PBEsol+Gutzwiller run on CsTi2OTe2 (space group P4/mmm) finished: m*/m_band (Gutzwiller approximation) = 1.17, Sommerfeld coefficient γ per formula unit in the Gutzwiller approximation = 5.1 mJ/(mol K²), single-component local moment m_rms of the most magnetic site within the Gutzwiller approximation (GA) = 1.47 μ_B
PBEsol+Gutzwiller run on NiCoS4 (space group No. 10) finished: m*/m_band (Gutzwiller approximation) = 1.17, Sommerfeld coefficient γ per formula unit in the Gutzwiller approximation = 12.2 mJ/(mol K²), single-component local moment m_rms of the most magnetic site within the Gutzwiller approximation (GA) = 1.34 μ_B